Computed values

## C-type VP3O9 (Cc), neutral V vacancy, site 4a at 0 0.08 0, V-rich
r2SCAN+U results
change of net moment: -5 μB